Task: estimate the SevenNet-l3i5 (machine-learned potential) result for CdZnPb2Sb4 (I-4).
Answer: lowest optical phonon frequency at Γ (imaginary shown as negative) 28.98 cm^-1

Task: estimate the r2SCAN with HSE06 band edges result for a tellurium-on-sulfur antisite in CuAlTeS (Cc) (under the most favorable growth conditions for the defect).
Answer: defect formation energy at mid-gap 0.14 eV

Task: estimate the r2SCAN result for Zn2Ge2AsP3 (C2) (remark: signs depend on the cell's orientation).
Answer: linear electrooptic coefficient r12 (ionic term) 0.39 pm/V, linear electrooptic coefficient r61 (ionic term) 0.47 pm/V, linear electrooptic coefficient r32 (ionic term) -0.33 pm/V, linear electrooptic coefficient r43 (ionic term) -0.37 pm/V, linear electrooptic coefficient r41 (ionic term) -0.26 pm/V and linear electrooptic coefficient r52 (ionic term) -0.24 pm/V

Task: estimate the r2SCAN result for Ba2Zn(PO4)2 (C2/m).
Answer: occupation n_5p per Ba atom 5.9, occupied Ba 5p band centre relative to the VBM -10.33 eV, occupation n_3d per Zn atom 9.9, occupied Zn 3d band centre relative to the VBM -4.88 eV, occupation n_3p per P atom 1.0 and occupied P 3p band centre relative to the VBM -4.86 eV

Task: estimate the r2SCAN result for Ta5WMn4 (P4/mmm).
Answer: imaginary dielectric function ε2 (interband only) at 3 eV 26 and imaginary dielectric function ε2 (interband only) at 5 eV 17

Task: estimate the r2SCAN with HSE06 band edges result for La on Ca's site in CaCuAs (P63/mmc).
Answer: number of unpaired electrons (q = +1) 0.00 and number of unpaired electrons (q = 0) 1

Task: estimate the DD-r2SCANH with spin-orbit coupling result for cubic BaZrO3 (Pm-3m).
Answer: calculated electronic band gap 5.59 eV
Measurements on it find a band gap of 5.3 eV (cubic perovskite).

Q: What does PET-OMat-S (machine-learned potential) give for CaLi2SiSTe3 (Cm)?
A: The atomic volume is 27.1 Å3/atom.

Task: estimate the r2SCAN result for TaAl3 in contact with β-Ga2O3(001).
Answer: energy per unit interface area -1.92 J/m^2

Q: What does LDA give for the (010) surface of BaMgF4 (Cmcm) (21.6 Å film)?
A: The conduction band minimum below the vacuum level is 2.09 eV.

Q: What does PET-OMat-S (machine-learned potential) give for CoPdNi4 (C2/m) (+1.5% uniaxial strain along [100])?
A: The atomic volume is 11.7 Å3/atom.

Q: What does r2SCAN+rVV10 give for Ge7SiC8 (R3m) (0.5 GPa)?
A: The density of states N(E) averaged over approximately EF ± 0.4 eV is 0.142 states/eV per atom.

Task: estimate the r2SCAN result for CeOs2B2 (Fddd).
Answer: rigidity modulus 58.3 GPa, Poisson's ratio ν 0.35, ρ_calc 12.1 g/cm^3, K 169 GPa, universal anisotropy index (5G_V/GR + KV/KR − 6) 0.96 and B/G 2.97

Q: What does r2SCAN give for Ba3Ag11 (Immm)?
A: The Ba-5d N(EF) per eV per Ba atom is 0.55 and the Ag-4d N(EF) per eV per Ag atom is 0.028.

Task: estimate the r2SCAN+rVV10 result for YAuSnSe3 (Pnma).
Answer: E_hull 43 meV/atom, atomisation energy per atom 4.35 eV per atom, ρ_calc 6.76 g/cm^3 and energy of formation including the spin-orbit interaction -1.053 eV per atom

Q: What does LDA give for CsCl-type PdAl (-1.2% biaxial strain parallel to (001)) (remark: doubtful: the k-mesh, or the interpolation on it, may be too coarse; without LO-TO splitting)?
A: The highest-frequency Γ mode without LO–TO splitting is 249 cm^-1.

Task: estimate the r2SCAN+U result for Cu2Fe3P6TeO24 (P1).
Answer: size of the spin moment per copper atom with spin-orbit interaction included 0.38 μB, size of the spin moment per iron atom with spin-orbit interaction included 4.02 μB and total spin moment M_spin with spin–orbit coupling (SOC) 4.00 μB per formula unit

Task: estimate the vdW-DF-C09 result for caesium hexachlorotantalate (C2/m) (remark: doubtful: it relaxed to a cell whose proportions differ from the given one's by over 8%).
Answer: E_form -2.01 eV per atom
Measurements on CsTaCl6 (phase not stated) find a formation enthalpy of -1410 kJ/mol, or -1.8267 eV/atom (single crystal, 298 K).

Q: What does r2SCAN give for NiCu6Zn5 (Immm)?
A: The spectral width of the hyperbolic regime is 0.00 eV and the mean ε2 over 800–2500 nm (interband only, no Drude term) is 31.

Q: What does r2SCAN give for Ti4IrIn (C2/m)?
A: The second-order elastic constant C46 is 2.7 GPa.

Q: What does r2SCAN give for Nb2PdPt9 (P4/mmm)?
A: The volume-normalised absorption cross-section of a small spherical particle in water over 400–700 nm is 8.5 μm²/μm³ and the volume-normalised absorption cross-section of a small spherical particle in water over 700–1350 nm is 2.6 μm²/μm³.

Task: estimate the PBE0 result for hafnium incorporated on the germanium sublattice adjacent to a missing germanium atom in hexagonal germanium(IV) oxide.
Answer: ε(0/−) − Ev 3.39 eV

Q: What does PBEsol give for Cs3SeO4H (P-43m) (on the lattice of Cs3SO4H) (remark: without LO-TO splitting)?
A: The highest-frequency Γ mode without LO–TO splitting is 828 cm^-1.

Task: estimate the r2SCAN result for SrLa3Ni (Pm-3m).
Answer: distance between the nearest lanthanum and nickel atoms 2.86 Å and distance between the nearest strontium and lanthanum atoms 4.04 Å

Q: What does r2SCAN+rVV10 give for Pd2Te3 (P-3m1)?
A: The E_form is -0.35 eV per atom.

Task: estimate the r2SCAN result for Y3MgRu2 (P4/mmm).
Answer: distance between the nearest yttrium and ruthenium atoms 2.88 Å and shortest Mg–Mg distance 3.43 Å

Q: What does DD-RSH-CAM give for a hydrogen interstitial in B2AsP (P-4m2)?
A: The ε(+/0) − Ev is 0.73 eV, the Ec − ε(+/0) is 1.06 eV, the ε(0/−) − Ev is 1.54 eV and the Ec − ε(0/−) is 0.24 eV.

Task: estimate the r2SCAN+D3(BJ) result for Sc2BiAsO6 (R3m).
Answer: lowest optical phonon frequency at Γ (imaginary shown as negative) 39.15 cm^-1, mean electronic dielectric constant ε∞ 4.216, orientationally averaged refractive index in the long-wavelength limit 2.053 and signed birefringence (nε − nω) -0.085

Q: What does r2SCAN+U give for KPuSn2F8 (P-1)?
A: The atomic volume is 18.0 Å3/atom.

Q: What does PBEsol give for Li2HCl (R-3m) (+3% biaxial strain parallel to (0001))?
A: The atomic volume is 13.4 Å3/atom.

Task: estimate the r2SCAN+U result for BiCoO(PO4) (P21/c) (temp. 600 K).
Answer: 50% quantile of the κL-weighted phonon frequency distribution 45 cm^-1 and 90% quantile of the κL-weighted phonon frequency distribution 254 cm^-1

Task: estimate the r2SCAN result for BaCuV2O7 (Pnma) (at 600 K).
Answer: median phonon group velocity (heat-carrying modes, κ_max direction) 2.2 km s⁻¹ and median phonon lifetime (heat-carrying modes, κ_max direction) 1.9 ps